K<sub>2</sub>LiCrH<sub>6</sub> (P-3m1); CAM-B3LYP (remark: other calculations of this phase find no net moment); total magnetic moment 3.0 μB/formula unit
MnPtGa<sub>4</sub> (R-3m); r2SCAN; magnetic moment 0.00 μB/formula unit
Ac<sub>3</sub>BSe<sub>6</sub> (Cmc2<sub>1</sub>); r2SCAN; total magnetic moment per formula unit 0.00 μB
L21 TiFe<sub>2</sub>Al; r2SCAN+SOC; magnetic moment 0.97 μB per formula unit